Simulation summary

r2SCAN+rVV10 run on rhombohedral Rb3NaTh3S8 (space group R-3m, No. 166) finished: me* (∥ ab) = 1.3 m₀, electron m* (∥ c) = 1.2 m₀
r2SCAN+rVV10 run on triclinic TlOsCl5 (space group P-1, No. 2) finished: electron m* at 14° relative to [10−1] = 1.9 m₀, electron effective mass me* (14° off the b-axis) = 2.3 m₀, electron m* at 22° relative to [1−11] = 28 m₀
r2SCAN+U run on rhombohedral Cs2KMo3F12 (space group R-3m, No. 166) finished: me* (∥ ab) = 0.94 m₀, electron m* (∥ c) = 28 m₀
r2SCAN+rVV10 run on TiF4 (space group P21/c) finished: electron effective mass me* along the b direction = 2.8 m₀, electron m* (∥ c) = 4.2 m₀
r2SCAN+U run on trigonal InVF6 (space group P-31c, No. 163) finished: electron m* (∥ c) = 11 m₀
r2SCAN+rVV10 run on monoclinic Cs3Tb2YTe6 (space group C2/m, No. 12) finished: electron effective mass me* along the b direction = 0.41 m₀, electron effective mass along a = 0.41 m₀, me* (⊥ ab) = 0.60 m₀
r²SCAN run on orthorhombic Sr2YAlS5 (space group Cmc21, No. 36) finished: electron effective mass along a = 0.32 m₀, electron m* (∥ c) = 0.49 m₀, electron effective mass me* along the b direction = 1.6 m₀
r2SCAN+U run on monoclinic Na2Ba3Cr4F20 (space group P21/c, No. 14) finished: electron effective mass at 4° from the a axis = 8.8 m₀
r2SCAN+rVV10 run on monoclinic CsZnCrTe3 (space group P21/m, No. 11) finished: electron m* at 3° relative to [101] = 0.36 m₀, electron effective mass me* along the b direction = 0.64 m₀, electron m* at 3° relative to [10−1] = 1.7 m₀
r2SCAN+rVV10 run on monoclinic Na2LaPuSe4 (space group P2/m, No. 10) finished: me* (4° from [001]) = 5.7 m₀, electron effective mass me* along the b direction = 18 m₀
r2SCAN+U run on MgCoF4 (space group I-42m) finished: me* (∥ ab) = 29 m₀
r²SCAN run on RhSnS (space group P21/c) finished: me* (3° from [001]) = 1.7 m₀, effective electron mass m*e (⊥ to that direction) = 2.6 m₀
r2SCAN+U run on CrVO4 (space group Pmn21) finished: electron effective mass along a = 1.8 m₀, electron m* (∥ c) = 5.9 m₀, electron effective mass me* along the b direction = 8.5 m₀
r2SCAN+U run on double perovskite lanthanum cobalt manganite (space group P21/c, No. 14) finished: electron effective mass me* along the b direction = 1.2 m₀, electron effective mass at 5° from the a axis = 1.4 m₀, electron effective mass along a direction 5° from the reciprocal axis c* = 1.8 m₀
r2SCAN+U run on trigonal SrCoPuO6 (space group P-31c, No. 163) finished: me* (∥ ab) = 6.7 m₀, electron m* (∥ c) = 21 m₀
r2SCAN+rVV10 run on C9H6CoN6O2 (space group C2/m) finished: effective mass of electrons in the [10−1] direction = 16 m₀, electron m* at 16° relative to [101] = 35 m₀
r2SCAN+U+rVV10 run on triclinic Tl3WI2Br6 (space group P-1, No. 2) finished: electron m* at 20° relative to [101] = 0.66 m₀, electron m* at 17° relative to [10−1] = 1.4 m₀, electron m* at 22° relative to [110] = 4.5 m₀
r2SCAN+rVV10 run on monoclinic C10H8MnO6 (space group C2/c, No. 15) finished: effective mass of electrons at an angle of 4° to the normal of the (100) plane = 3.4 m₀, me* (4° from [001]) = 13 m₀, electron effective mass me* along the b direction = 25 m₀
r²SCAN run on Ag6SeSCl2 (space group P1) finished: me* (15° from [001]) = 0.23 m₀, me* at 14° from the (010) plane normal = 0.26 m₀, effective mass of electrons at an angle of 15° to the normal of the (100) plane = 0.31 m₀
r2SCAN+rVV10 run on triclinic C7H7N2NdO8 (space group P-1, No. 2) finished: electron effective mass at 3° from the a axis = 2.5 m₀, electron effective mass along a direction 2° from the reciprocal axis c* = 15 m₀, electron effective mass me* (11° off the b-axis) = 42 m₀
r2SCAN+rVV10 run on Cs3RuO3 (space group Cmcm) finished: electron effective mass along a = 6.7 m₀, electron m* (∥ c) = 15 m₀, electron effective mass me* along the b direction = 20 m₀
r²SCAN run on rhombohedral Li2TaSbO6 (space group R3, No. 146) finished: me* (∥ ab) = 0.77 m₀, electron m* (∥ c) = 0.69 m₀
r2SCAN+rVV10 run on rhombohedral TlAcSeS (space group R3m, No. 160) finished: me* (∥ ab) = 0.75 m₀, electron m* (∥ c) = 1.4 m₀
r2SCAN+U run on tetragonal manganese dioxide (space group P42/m, No. 84) finished: me* (∥ ab) = 2.7 m₀, electron m* (∥ c) = 1.5 m₀
r2SCAN+rVV10 run on orthorhombic Cs3AuI2 (space group Immm, No. 71) finished: electron effective mass me* along the b direction = 0.44 m₀, electron effective mass along a = 1.1 m₀, electron m* (∥ c) = 2.0 m₀
r2SCAN+U+rVV10 run on monoclinic Al2TiI2Br6 (space group C2/m, No. 12) finished: electron m* at 16° relative to [101] = 19 m₀
r²SCAN run on monoclinic Ba5SrO6 (space group C2/m, No. 12) finished: electron effective mass along a direction 35° from the reciprocal axis c* = 0.50 m₀, electron effective mass me* along the b direction = 0.51 m₀, electron effective mass at 35° from the a axis = 0.56 m₀
r2SCAN+rVV10 run on monoclinic C14H10N2O5Zn (space group P2/c, No. 13) finished: electron effective mass me* along the b direction = 1.5 m₀, electron m* (∥ c) = 3.5 m₀
r2SCAN+rVV10 run on triclinic C21H16OS (space group P-1, No. 2) finished: electron m* at 7° relative to [10−1] = 2.4 m₀, electron m* at 10° relative to [111] = 5.6 m₀, electron effective mass me* (5° off the b-axis) = 38 m₀
r2SCAN+rVV10 run on triclinic PdBr4Cl (space group P-1, No. 2) finished: electron m* at 19° relative to [11−1] = 4.0 m₀, electron m* at 15° relative to [011] = 9.4 m₀, electron m* at 18° relative to [1−10] = 22 m₀
r2SCAN+rVV10 run on monoclinic C11H21NO4 (space group P21, No. 4) finished: effective mass of electrons at an angle of 15° to the normal of the (100) plane = 1.2 m₀, electron effective mass me* along the b direction = 2.1 m₀, me* (15° from [001]) = 2.2 m₀
r²SCAN run on hexagonal thallium(I) arsenate (space group P63, No. 173) finished: me* (∥ ab) = 0.38 m₀, electron m* (∥ c) = 0.48 m₀